{"compound": "B1 sodium hydride(001) slab", "system": "film 14.3 angstroms in thickness", "method": "DFT (LDA)", "surface energy [J/m2]": 0.29}
{"compound": "NaSb5O8", "space_group": "P-1", "method": "DFT-r2SCAN", "electron density of states mass [m_e]": 2.1, "effective density of conduction states at 300 K [per cm³]": 7.4e+19, "distance to the next conduction band [eV]": 0.18, "hole mass [m_e]": 1.9, "hole density of states mass [m_e]": 1.9, "effective density of valence states at 300 K [per cm³]": 6.4e+19}
{"compound": "rhombohedral aluminum molybdenum fluoride AlMoF6", "space_group": "R32", "method": "r2SCAN+U+rVV10", "density [g/cm³]": 4.16, "energy above competing phases [meV/atom]": 12}
{"compound": "hexagonal tungsten diselenide", "space_group": "P-6m2", "method": "rev-vdW-DF2", "mean electron effective mass [m_e]": 0.58}
{"compound": "Mg6SSe4Te", "space_group": "P3m1", "method": "DFT-PBEsol", "formation energy [eV/atom]": -1.17}
{"compound": "Pd2Cu2Al3", "space_group": "R-3m", "method": "DFT-r2SCAN", "permittivity at 633 nm (ε1)": -5.3, "permittivity at 633 nm (ε2)": 3.2}
{"compound": "Pb3ZrTi2O9", "space_group": "Pmm2", "system": "Mn on Zr's site", "method": "DFT-HSE06", "remark": "further charges may be stable", "transition level above valence band (0/-1) [eV]": 1.11, "transition level below conduction band (0/-1) [eV]": 2.28, "transition level above valence band (-1/-2) [eV]": 1.89, "transition level below conduction band (-1/-2) [eV]": 1.50}
{"compound": "orthorhombic La1 Mg1 N1 O1", "space_group": "Pmc21", "method": "DFT-r2SCAN", "formation energy [eV/atom]": -2.10}
{"compound": "YCoRh2C", "space_group": "P4/mmm", "method": "DFT-r2SCAN", "reflectance (450 nm) [%]": 49, "reflectance (550 nm) [%]": 50, "reflectance (633 nm) [%]": 51, "reflectance (650 nm) [%]": 52}
{"compound": "orthorhombic hafnium titanium oxide Hf3TiO8", "space_group": "Pmmm", "system": "at p = 4.5 GPa", "method": "PET-OMAD-S (machine-learned potential)", "volume [Å³/atom]": 10.1}
{"compound": "orthorhombic Ge1 Hg1 Se1", "space_group": "Pmn21", "method": "r2SCAN and r2SCAN+rVV10", "remark": "signs depend on the cell's orientation", "Pockels coefficient (r33) [pm/V]": 8.35, "Pockels coefficient (r13) [pm/V]": 2.70, "Pockels coefficient (r23) [pm/V]": 0.66, "Pockels coefficient (r42) [pm/V]": 0.26, "Pockels coefficient (r51) [pm/V]": -0.09}
{"compound": "monoclinic molybdenum pentafluoride", "space_group": "C2/c", "method": "r2SCAN+U+rVV10 shifted to the HSE06 gap", "calculated onset above band gap [eV]": 0.15, "onset of direct absorption at 10 per μm [eV]": 5.02, "direct absorption at 589 nm [per μm]": 1.3, "efficiency of an ideal solar cell 0.5 μm thick by direct absorption [%]": 11.4}
{"compound": "monoclinic lanthanum yttrium silver oxide La2YAg3O6", "space_group": "C2/m", "method": "SevenNet-l3i5 (machine-learned potential)", "volume [Å³/atom]": 18.9}
{"compound": "Si0.75Ge0.25/Si0.21875Ge0.78125 heterojunction, pseudomorphic on Si0.25Ge0.75(001)", "method": "HSE06 + SOC", "electron barrier from the first layer into the second [eV]": 0.541, "hole barrier from the first layer into the second [eV]": -0.306, "calculated first layer's gap [eV]": 0.704, "calculated second layer's gap [eV]": 0.938}
{"compound": "tetragonal TaNbPt3 intermetallic", "space_group": "P4mm", "method": "DFT-PBEsol", "calculated band gap [eV]": 0.00}
{"compound": "vanadium aluminum carbide", "system": "thin (11-20)-oriented layer, ~7 Å thick, indexed on the ordered crystal's axes", "method": "DFT-PBEsol", "density of states within about 0.2 eV of the Fermi level [states/eV per atom]": 0.752}